Simulation summary

Task: estimate the DFT (PBEsol) result for In2Ga3As5 (Imm2).
Answer: cell volume V 496.0 Å³ and number of formula units Z 2

Task: estimate the r2SCAN meta-GGA result for Pb$_3$Hg$_3$S$_2$Se$_4$ (P4mm, no. 99).
Answer: unit cell volume (12 atoms) 310.6 Å³ and volume per atom 25.88 Å³